First-principles data

- calcium manganese fluoride (CaMnF$_{6}$) in C2/m, No. 12, (100) surface, d$_{slab}$ = 11.7 Å: DFT (r2SCAN) net magnetization 0.38 μ_B/atom
- iron cobalt germanide (FeCo$_{2}$Ge$_{2}$) in Pmma, No. 51: DFT (r2SCAN) net magnetization 0.72 μ_B/atom
- actinium iron cobalt silicide (AcFeCoSi$_{2}$) in I$\bar{4}$m2, No. 119: DFT (r2SCAN) net magnetization 0.00 μ_B/atom
- TiCuGeAs in P4/nmm, No. 129: DFT (r2SCAN) net magnetization 0.00 μ_B/atom
- FePt$_{2}$Ni intermetallic in Cmmm, No. 65: rev-vdW-DF2 net magnetization 1.17 μ_B/atom
- cesium rubidium rhodium oxide (CsRb$_{2}$RhO$_{4}$) in I$\bar{4}$m2, No. 119, [001] axis strained uniaxially by -1%: DFT (r2SCAN) net magnetization 0.25 μ_B/atom
- AgCu$_{2}$SbS$_{4}$ in I$\bar{4}$2m, No. 121: DFT (r2SCAN) net magnetization 0.00 μ_B/atom
- gallium germanide (Ga$_{5}$Ge$_{2}$) in P4/mmm, No. 123: DFT (r2SCAN) net magnetization 0.00 μ_B/atom